DFT results

## Ba$_{4}$TiP$_{4}$ (P$\bar{4}$3n)
r2SCAN+rVV10 results
vibrational free energy (50 K): 28 meV/atom
vibrational free energy (100 K): 22 meV/atom
vibrational free energy (200 K): -1 meV/atom
vibrational free energy (298 K): -36 meV/atom
vibrational free energy (600 K): -184 meV/atom
vibrational free energy (1000 K): -440 meV/atom

## CuAsS2 (Pnma)
r2SCAN+rVV10 results
vibrational free energy (50 K): 36 meV/atom
vibrational free energy (100 K): 32 meV/atom
vibrational free energy (200 K): 13 meV/atom
vibrational free energy (298 K): -15 meV/atom
vibrational free energy (600 K): -144 meV/atom
vibrational free energy (1000 K): -374 meV/atom

## LuZnPO (R$\bar{3}$m)
DFT (r2SCAN) results
vibrational free energy (50 K): 44 meV/atom
vibrational free energy (100 K): 41 meV/atom
vibrational free energy (200 K): 27 meV/atom
vibrational free energy (298 K): 3 meV/atom
vibrational free energy (600 K): -111 meV/atom
vibrational free energy (1000 K): -321 meV/atom

## monoclinic double perovskite strontium cobalt tungstate
r2SCAN+U results
vibrational free energy (50 K): 59 meV/atom
vibrational free energy (100 K): 57 meV/atom
vibrational free energy (200 K): 45 meV/atom
vibrational free energy (298 K): 25 meV/atom
vibrational free energy (600 K): -73 meV/atom
vibrational free energy (1000 K): -259 meV/atom

## Zn$_{2}$PdO$_{4}$ (P4$_{1}$22)
DFT (r2SCAN) results
vibrational free energy (50 K): 66 meV/atom
vibrational free energy (100 K): 65 meV/atom
vibrational free energy (200 K): 56 meV/atom
vibrational free energy (298 K): 40 meV/atom
vibrational free energy (600 K): -44 meV/atom
vibrational free energy (1000 K): -212 meV/atom

## Ba$_{4}$NdMn$_{3}$O$_{12}$ (R$\bar{3}$m)
r2SCAN+U results
vibrational free energy (50 K): 54 meV/atom
vibrational free energy (100 K): 51 meV/atom
vibrational free energy (200 K): 37 meV/atom
vibrational free energy (298 K): 15 meV/atom
vibrational free energy (600 K): -91 meV/atom
vibrational free energy (1000 K): -289 meV/atom

## AgRuF$_{6}$ (R$\bar{3}$)
DFT (r2SCAN) results
vibrational free energy (50 K): 50 meV/atom
vibrational free energy (100 K): 45 meV/atom
vibrational free energy (200 K): 27 meV/atom
vibrational free energy (298 K): 1 meV/atom
vibrational free energy (600 K): -119 meV/atom
vibrational free energy (1000 K): -336 meV/atom

## Er$_{2}$SiO$_{4}$Se (Pbcm)
DFT (r2SCAN) results
vibrational free energy (50 K): 68 meV/atom
vibrational free energy (100 K): 66 meV/atom
vibrational free energy (200 K): 55 meV/atom
vibrational free energy (298 K): 36 meV/atom
vibrational free energy (600 K): -59 meV/atom
vibrational free energy (1000 K): -238 meV/atom

## Ca2Cu2ZrS5 (C2/m)
DFT (r2SCAN) results
vibrational free energy (50 K): 35 meV/atom
vibrational free energy (100 K): 31 meV/atom
vibrational free energy (200 K): 14 meV/atom
vibrational free energy (298 K): -14 meV/atom
vibrational free energy (600 K): -141 meV/atom
vibrational free energy (1000 K): -368 meV/atom

## Sr$_{2}$NbN$_{3}$ (C2/c)
DFT (r2SCAN) results
vibrational free energy (50 K): 56 meV/atom
vibrational free energy (100 K): 54 meV/atom
vibrational free energy (200 K): 41 meV/atom
vibrational free energy (298 K): 19 meV/atom
vibrational free energy (600 K): -85 meV/atom
vibrational free energy (1000 K): -280 meV/atom

## Ba$_{4}$Mn$_{2}$O$_{7}$ (Cmce)
r2SCAN+U results
vibrational free energy (50 K): 48 meV/atom
vibrational free energy (100 K): 46 meV/atom
vibrational free energy (200 K): 32 meV/atom
vibrational free energy (298 K): 10 meV/atom
vibrational free energy (600 K): -98 meV/atom
vibrational free energy (1000 K): -299 meV/atom

## MnCr$_{2}$Se$_{4}$ (C2/m)
DFT (r2SCAN) results
vibrational free energy (50 K): 31 meV/atom
vibrational free energy (100 K): 27 meV/atom
vibrational free energy (200 K): 9 meV/atom
vibrational free energy (298 K): -20 meV/atom
vibrational free energy (600 K): -152 meV/atom
vibrational free energy (1000 K): -387 meV/atom

## Mo$_{2}$CoB$_{2}$ (Immm)
DFT (r2SCAN) results
vibrational free energy (50 K): 66 meV/atom
vibrational free energy (100 K): 65 meV/atom
vibrational free energy (200 K): 58 meV/atom
vibrational free energy (298 K): 43 meV/atom
vibrational free energy (600 K): -39 meV/atom
vibrational free energy (1000 K): -203 meV/atom

## Pb4ZrTi3O12 (I4mm)
DFT (r2SCAN) results
vibrational free energy (50 K): 55 meV/atom
vibrational free energy (100 K): 52 meV/atom
vibrational free energy (200 K): 39 meV/atom
vibrational free energy (298 K): 16 meV/atom
vibrational free energy (600 K): -89 meV/atom
vibrational free energy (1000 K): -286 meV/atom

## DyMoB4 (Pbam)
DFT (r2SCAN) results
vibrational free energy (50 K): 88 meV/atom
vibrational free energy (100 K): 87 meV/atom
vibrational free energy (200 K): 81 meV/atom
vibrational free energy (298 K): 69 meV/atom
vibrational free energy (600 K): 3 meV/atom
vibrational free energy (1000 K): -139 meV/atom

## Ba3Mn2S6 (I4/mmm)
r2SCAN+rVV10 results
vibrational free energy (50 K): 29 meV/atom
vibrational free energy (100 K): 25 meV/atom
vibrational free energy (200 K): 5 meV/atom
vibrational free energy (298 K): -27 meV/atom
vibrational free energy (600 K): -166 meV/atom
vibrational free energy (1000 K): -409 meV/atom